First-principles data

[r2SCAN+rVV10] Rb3Pu2TiSe6 (space group C2/m): conventional cell volume = 710.9 Å³, number of atoms in the cell = 24
[MACE-MPA-0 (machine-learned potential)] Cu4Zr6LuY (space group I4mm, no. 107): conventional cell volume (24 atoms) = 494.4 Å³, volume per atom = 20.60 Å³
[PBEsol] LiGeNO (space group Pca21): conventional cell volume = 174.4 Å³, number of atoms in the cell = 16, volume per atom = 10.90 Å³
[SevenNet-0+D3(BJ) (machine-learned potential)] hexagonal Gd2O3 (space group P-3m1): conventional cell volume (Z = 1) = 70.52 Å³
[r2SCAN] chalcopyrite CuInSe2 (space group I-42d): conventional cell volume = 392.5 Å³, number of formula units Z = 4
[PBEsol] TaB3 (space group R-3m, no. 166): conventional cell volume (hexagonal axes) = 212.1 Å³, number of atoms in the cell = 24
[r2SCAN] Ba2Pd2SeS3 (space group Pm): conventional cell volume = 212.5 Å³, number of formula units Z = 1
[SevenNet-0+D3(BJ) (machine-learned potential)] CsH2I (space group Pmmn) (remark: doubtful: it relaxed to a cell whose proportions differ from the given one's by over 8%): conventional cell volume (8 atoms) = 232.5 Å³
[PBEsol] SrMgZnN2 (space group I4mm): conventional cell volume (10 atoms) = 158.8 Å³
[PBEsol] Ba3As2P (space group P-62m, no. 189): conventional cell volume = 405.9 Å³, number of atoms in the cell = 12
[Stillinger-Weber (force field)] Zn7Se2Te5 (space group R3m, no. 160): conventional cell volume (hexagonal axes, Z = 3) = 1123 Å³
[SevenNet-0+D3(BJ) (machine-learned potential)] Sr4SbAs3H4 (space group Cm, no. 8) (remark: doubtful: it relaxed to a cell whose proportions differ from the given one's by over 8%): conventional cell volume = 545.8 Å³, number of atoms in the cell = 24
[PBEsol] Hf4O (space group Pm-3m, no. 221): conventional cell volume (Z = 1) = 88.14 Å³
[PET-OMat-S (machine-learned potential)] ZnPdZr2 (space group P4/mmm, no. 123): conventional cell volume (4 atoms) = 74.83 Å³
[HSE06] HfLuNO2 (space group I2_12_12_1, no. 24): conventional cell volume (20 atoms) = 255.0 Å³, volume per atom = 12.75 Å³
[r2SCAN+rVV10] AuK4BrCl2 (space group P2/m, no. 10): conventional cell volume (Z = 1) = 261.8 Å³